r2SCAN meta-GGA run on Eu5O12Ru2 (#12) finished: energy above the convex hull = 0.0 meV per atom, cohesive energy E_c = 5.57 eV/atom, D_calc = 7.30 g/cm3